First-principles data

r²SCAN predicts that BaMg5Au3 (Cmcm) has an electric field gradient (EFG) V_zz at barium nuclei of -3.44 ×10²¹ V/m², a Ba quadrupolar coupling constant C_Q (absolute value) of 19.6 MHz and a highest NQR transition frequency for Ba of 9.85 MHz.
r²SCAN gives Ba3Ga2Ge3 (Cmcm) an electric field gradient (EFG) V_zz at gallium nuclei of 2.02 ×10²¹ V/m², a η_Q(Ga) of 0.64, a Ga quadrupolar coupling constant C_Q (absolute value) of 8.34 MHz and a highest NQR transition frequency for Ga of 4.45 MHz.
r²SCAN+rVV10 gives K2TcI4Cl2 (C2/m) an electric field gradient (EFG) V_zz at potassium nuclei of -0.79 ×10²¹ V/m², a η_Q(K) of 0.32, a K quadrupolar coupling constant C_Q (absolute value) of 1.15 MHz, a highest NQR transition frequency for K of 0.582 MHz, an electric field gradient (EFG) V_zz at technetium nuclei of -5.35 ×10²¹ V/m² and a η_Q(Tc) of 0.03.
r²SCAN+U predicts that Ca6MoO8 (I4/mmm) has an electric field gradient (EFG) V_zz at molybdenum nuclei of -11.4 ×10²¹ V/m², a η_Q(Mo) of 0.00, a Mo quadrupolar coupling constant C_Q (absolute value) of 6.05 MHz and a highest NQR transition frequency for Mo of 1.82 MHz.
r²SCAN predicts that LaRhIrSnP (P4/nmm) has an electric field gradient (EFG) V_zz at lanthanum nuclei of 5.06 ×10²¹ V/m², a η_Q(La) of 0.00, a La quadrupolar coupling constant C_Q (absolute value) of 25.2 MHz, a highest NQR transition frequency for La of 5.41 MHz, an electric field gradient (EFG) V_zz at rhodium nuclei of -8.63 ×10²¹ V/m² and a η_Q(Rh) of 0.00.
r²SCAN predicts that Tl2F5 (C2/c) has an electric field gradient (EFG) V_zz at thallium nuclei of 9.05 ×10²¹ V/m² and a η_Q(Tl) of 0.51.
r²SCAN predicts that MgRhGe (P4/nmm) has an electric field gradient (EFG) V_zz at germanium nuclei of -5.83 ×10²¹ V/m², a η_Q(Ge) of 0.00, a Ge quadrupolar coupling constant C_Q (absolute value) of 27.6 MHz and a highest NQR transition frequency for Ge of 4.60 MHz.
r²SCAN gives Sc2PdPt3Si4 (P-4m2) an electric field gradient (EFG) V_zz at scandium nuclei of 1.93 ×10²¹ V/m², a η_Q(Sc) of 0.10, a Sc quadrupolar coupling constant C_Q (absolute value) of 10.2 MHz, a highest NQR transition frequency for Sc of 2.19 MHz, an electric field gradient (EFG) V_zz at palladium nuclei of 2.48 ×10²¹ V/m² and a η_Q(Pd) of 0.00.
r²SCAN predicts that Y2CuSn6 (Cmmm) has an electric field gradient (EFG) V_zz at yttrium nuclei of 0.88 ×10²¹ V/m², a η_Q(Y) of 0.53, an electric field gradient (EFG) V_zz at copper nuclei of 0.47 ×10²¹ V/m², a η_Q(Cu) of 0.75, a Cu quadrupolar coupling constant C_Q (absolute value) of 2.49 MHz and a highest NQR transition frequency for Cu of 1.35 MHz.
r²SCAN gives KTh2(PO4)3 (C2/c) an electric field gradient (EFG) V_zz at potassium nuclei of 2.19 ×10²¹ V/m², a η_Q(K) of 0.51, a K quadrupolar coupling constant C_Q (absolute value) of 3.19 MHz, a highest NQR transition frequency for K of 1.66 MHz, an electric field gradient (EFG) V_zz at thorium nuclei of -25.4 ×10²¹ V/m² and a η_Q(Th) of 0.91.
r²SCAN predicts that LiYRuH6 (F-43m) has an electric field gradient (EFG) V_zz at lithium nuclei of 0.00 ×10²¹ V/m², an electric field gradient (EFG) V_zz at yttrium nuclei of 0.00 ×10²¹ V/m², an electric field gradient (EFG) V_zz at ruthenium nuclei of 0.00 ×10²¹ V/m², an electric field gradient (EFG) V_zz at hydrogen nuclei of 0.89 ×10²¹ V/m², a η_Q(H) of 0.44 and a H quadrupolar coupling constant C_Q (absolute value) of 0.062 MHz.
r²SCAN predicts that Ti2CuZn3 (Fmmm) has an electric field gradient (EFG) V_zz at copper nuclei of 3.82 ×10²¹ V/m², a η_Q(Cu) of 0.03, a Cu quadrupolar coupling constant C_Q (absolute value) of 20.3 MHz and a highest NQR transition frequency for Cu of 10.2 MHz.
r²SCAN+rVV10 predicts that CsI2 (C2/m) has an electric field gradient (EFG) V_zz at cesium nuclei of 2.50 ×10²¹ V/m², a η_Q(Cs) of 0.47, a Cs quadrupolar coupling constant C_Q (absolute value) of 0.207 MHz and a highest NQR transition frequency for Cs of 0.043 MHz.
r²SCAN predicts that CuZnF6 (P-31c) has an electric field gradient (EFG) V_zz at copper nuclei of -0.09 ×10²¹ V/m², a η_Q(Cu) of 0.00, a Cu quadrupolar coupling constant C_Q (absolute value) of 0.470 MHz, a highest NQR transition frequency for Cu of 0.235 MHz, an electric field gradient (EFG) V_zz at zinc nuclei of -1.81 ×10²¹ V/m² and a η_Q(Zn) of 0.00.
r²SCAN predicts that LaRuIrP2 (I-4m2) has an electric field gradient (EFG) V_zz at lanthanum nuclei of -3.00 ×10²¹ V/m², a η_Q(La) of 0.00, a La quadrupolar coupling constant C_Q (absolute value) of 14.9 MHz, a highest NQR transition frequency for La of 3.20 MHz and a η_Q(Ru) of 0.00.
r²SCAN+rVV10 gives La4Sb3Te (I4/mmm) an electric field gradient (EFG) V_zz at tellurium nuclei of 0.58 ×10²¹ V/m² and a η_Q(Te) of 0.00.